We ran r2SCAN meta-GGA on WMo (C2/m) and found that its energy above hull is 12 meV/atom, its cohesive energy is 6.79 eV/atom, its states at Fermi level is 0.43 per eV per atom, its unenhanced Sommerfeld coefficient is 2.06 mJ/(mol K²), its density is 14.72 g/cm³ and its formation energy with spin-orbit coupling is 0.012 eV/atom.